First-principles data

With DFT-r2SCAN, we obtain for Rh2PdSn (I4/mmm, tetragonal) a Rh magnetic moment of 0.25 Bohr magnetons and a Pd magnetic moment of 0.20 Bohr magnetons.
With DFT-r2SCAN, we obtain for Fe5Ir (Cmmm, orthorhombic) an Ir magnetic moment of 0.77 Bohr magnetons.
With DFT-r2SCAN, we obtain for CrMnFe2 (P4mm) a Cr magnetic moment of -2.64 Bohr magnetons and a Mn magnetic moment of 3.14 Bohr magnetons.
With DFT-r2SCAN, we obtain for Ba3Sr3ZnIn2 (P-62m, hexagonal) a Ba magnetic moment of 0.07 Bohr magnetons, a Zn magnetic moment of 0.27 Bohr magnetons and an In magnetic moment of 0.20 Bohr magnetons.
Calculations on ScMgSi (Pnma, orthorhombic) with DFT-r2SCAN yield a Sc magnetic moment of 0.15 Bohr magnetons.
With DFT-r2SCAN, we obtain for MnNi15Zn4 (P4/mmm, tetragonal) a Mn magnetic moment of 3.46 Bohr magnetons.
Calculations on Co8Rh2Pt (C2/m) with DFT-r2SCAN yield a Rh magnetic moment of 0.87 Bohr magnetons and a Pt magnetic moment of 0.40 Bohr magnetons.
Calculations on La3GdHf4O14 (R-3m, rhombohedral) with DFT-r2SCAN yield a Gd magnetic moment of 6.84 Bohr magnetons.
Calculations on Cs3Sr(BO3)2 (P-3m1, trigonal) with DFT-r2SCAN yield an O magnetic moment of 0.11 Bohr magnetons.
With DFT-r2SCAN, we obtain for Ba2SrSn2 (P4/mbm, tetragonal) a Ba magnetic moment of 0.05 Bohr magnetons and a Sr magnetic moment of 0.07 Bohr magnetons.
Calculations on BaNiCo3O8 (R-3m, rhombohedral) with DFT-r2SCAN yield a Ni magnetic moment of -0.11 Bohr magnetons and a Co magnetic moment of 0.27 Bohr magnetons.
Calculations on Cs2CrCl4 (I4/mmm, tetragonal) with r²SCAN+U+rVV10 yield a Cr magnetic moment of 3.50 Bohr magnetons.
With DFT-r2SCAN, we obtain for Rh2FeSb (I4/mmm) a Rh magnetic moment of 0.25 Bohr magnetons and a Fe magnetic moment of 3.21 Bohr magnetons.
With DFT-r2SCAN, we obtain for Mn3Fe (I4/mmm, tetragonal) a Fe magnetic moment of 2.55 Bohr magnetons.
With DFT-r2SCAN, we obtain for FeRhPd2Pt2 (Pmc21) a Fe magnetic moment of 3.52 Bohr magnetons and a Rh magnetic moment of 0.57 Bohr magnetons.
With r²SCAN+U+rVV10, we obtain for Rb2CoMnBr6 (P-1, triclinic) a Co magnetic moment of -2.64 Bohr magnetons and a Mn magnetic moment of 4.50 Bohr magnetons.
With r²SCAN+U, we obtain for TlAg2CeBr6 (R3, rhombohedral) a Ce magnetic moment of 1.01 Bohr magnetons.
Calculations on FeScIrO6 (P-31c) with r²SCAN+U yield a Fe magnetic moment of 3.97 Bohr magnetons, an Ir magnetic moment of -1.01 Bohr magnetons and an O magnetic moment of -0.13 Bohr magnetons.
With DFT-r2SCAN, we obtain for BaCu3Rh4O12 (Im-3, cubic) a Rh magnetic moment of 0.12 Bohr magnetons and an O magnetic moment of 0.04 Bohr magnetons.
Calculations on Y6CoIn2 (Imm2, orthorhombic) with DFT-r2SCAN yield an In magnetic moment of -0.07 Bohr magnetons.
Calculations on Li2PaPuSe4 (P2/m, monoclinic) with DFT-r2SCAN yield a Pa magnetic moment of 1.20 Bohr magnetons and a Pu magnetic moment of 5.05 Bohr magnetons.
With r²SCAN+rVV10, we obtain for Cs2Na2NpSe4 (C2/m) a Np magnetic moment of 3.10 Bohr magnetons.
Calculations on CaCu3Mn3RuO12 (R-3, rhombohedral) with r²SCAN+U yield a Cu magnetic moment of -0.62 Bohr magnetons, a Mn magnetic moment of 2.90 Bohr magnetons and a Ru magnetic moment of 1.32 Bohr magnetons.
With r²SCAN+U, we obtain for K3Sr2PuO6 (C2/m, monoclinic) a Pu magnetic moment of 2.82 Bohr magnetons.
Calculations on HfVTe4 (P2/m, monoclinic) with r²SCAN+rVV10 yield a V magnetic moment of 1.78 Bohr magnetons.
Calculations on FeNi4Ir (Cmmm, orthorhombic) with DFT-r2SCAN yield a Fe magnetic moment of 3.18 Bohr magnetons and an Ir magnetic moment of 0.67 Bohr magnetons.
With DFT-r2SCAN, we obtain for Li2RhO3 (Fddd, orthorhombic) a Rh magnetic moment of 0.54 Bohr magnetons.
With r²SCAN+U+rVV10, we obtain for MnSn2F6 (C2/c) a Mn magnetic moment of 4.18 Bohr magnetons.
Calculations on Ba2PdUS5 (Cmc2_1, orthorhombic) with r²SCAN+rVV10 yield a Pd magnetic moment of -0.12 Bohr magnetons and a U magnetic moment of 1.52 Bohr magnetons.
Calculations on AlW4S8 (F-43m, cubic) with DFT-r2SCAN yield a W magnetic moment of 0.15 Bohr magnetons.
With DFT-r2SCAN, we obtain for V6MnRu5 (Immm) a Mn magnetic moment of -2.24 Bohr magnetons.
Calculations on Np(SO4)2 (C2/m) with r²SCAN+U yield a Np magnetic moment of 2.70 Bohr magnetons.